Computed values

MS-PBEl gives TaTi5C4 in P3m1 a net magnetization of 0.09 μ_B/atom.